Calculated properties

Within PET-MAD-S 1.6 (machine-learned potential), W4Nb3Mo (Cm, monoclinic) (ε_biax = +0.75% in the (001) plane) is found to have a lowest zone-centre optic mode frequency (negative when imaginary) of 124.4 cm-1. Within HSE06, TiNbGaAl (Pmmm, orthorhombic) (ε_biax = +2% in the (100) plane) is found to have a lowest zone-centre optic mode frequency (negative when imaginary) of 169.0 cm-1. Within PBEsol, half-Heusler TiIrSb is found to have a lowest zone-centre optic mode frequency (negative when imaginary) of 194.6 cm-1, an average ε_∞ of 18.03, a long-wavelength refractive index n_∞ averaged over polarisation directions of 4.246 and a birefringence n_∥ − n_⊥ relative to the optic axis of 0.000. SnPtS3Se (Cm, monoclinic) (uniaxial [001] strain of +3%, laterally clamped) was studied in r2SCAN+D3(BJ), where its lowest zone-centre optic mode frequency (negative when imaginary) equals 93.64 cm-1. Within HSE06, Nb2Mn (I4/mmm, tetragonal) is found to have a lowest zone-centre optic mode frequency (negative when imaginary) of 188.6 cm-1. Within PBEsol, rutile TiO2 (P42/mnm) (remark: doubtful) is found to have a lowest zone-centre optic mode frequency (negative when imaginary) of 66.11 cm-1. Within r2SCAN, Ge2Sn4Se5Te (P3m1, trigonal) is found to have a lowest zone-centre optic mode frequency (negative when imaginary) of 25.24 cm-1. Within MACE-MPA-0 (machine-learned potential), SrPdP (P-6m2, hexagonal) is found to have a lowest zone-centre optic mode frequency (negative when imaginary) of 106.2 cm-1. Na3In3SeS5 (P31m, trigonal) was studied in HSE06, where its lowest zone-centre optic mode frequency (negative when imaginary) equals 80.04 cm-1. Within CHGNet 0.3.0 (machine-learned potential), HfTaPt10 (C2/m) (-3% biaxial strain in the (001) plane, other dimensions held) is found to have a lowest zone-centre optic mode frequency (negative when imaginary) of 53.34 cm-1. Within PET-OMAD-S (machine-learned potential), Sr3As2 (P-3m1) is found to have a lowest zone-centre optic mode frequency (negative when imaginary) of 88.41 cm-1. Ni2AlGa (P4/mmm) was studied in r2SCAN, where its lowest zone-centre optic mode frequency (negative when imaginary) equals 120.4 cm-1. BeCd3S2Se2 (R3m, rhombohedral) was studied in PET-OMAD-S (machine-learned potential), where its lowest zone-centre optic mode frequency (negative when imaginary) equals 29.75 cm-1. MgAgBr3 (R-3, rhombohedral) was studied in PBEsol, where its lowest zone-centre optic mode frequency (negative when imaginary) equals 24.94 cm-1, its average ε_∞ equals 4.019, its long-wavelength refractive index n_∞ averaged over polarisation directions equals 2.005 and its birefringence n_∥ − n_⊥ relative to the optic axis equals -0.182. BiSBr (P21/m, monoclinic) ((100) biaxial strain, ε_∥ = +1.6%, ε_⊥ = 0) was studied in rVV10, where its lowest zone-centre optic mode frequency (negative when imaginary) equals 36.62 cm-1. Within PBE0, Na2Ba2BiSb (P-4m2, tetragonal) is found to have a lowest zone-centre optic mode frequency (negative when imaginary) of 26.58 cm-1.